Simulation summary

r2SCAN run on Sn2Zn2RbCs3 (Pm) finished: rubidium electric field gradient (Vzz) = 0.95 ×10²¹ V/m², electric field gradient asymmetry η at the rubidium nucleus = 0.68, magnitude of the Rb quadrupole coupling constant = 3.07 MHz, highest Rb NQR frequency = 1.65 MHz, zinc electric field gradient (Vzz) = -13.0 ×10²¹ V/m², electric field gradient asymmetry η at the zinc nucleus = 0.34
r2SCAN run on wurtzite-derived Mg2PN3 finished: rigidity modulus = 94.3 GPa, Young's modulus of elasticity = 237 GPa
r2SCAN run on Mg4SSe3 (Amm2) finished: direction-averaged hole mass mh (harmonic mean) = 0.608 m_e
r2SCAN run on RbPuO5P (C2/c) finished: magnetization M = 0.50 μ_B/atom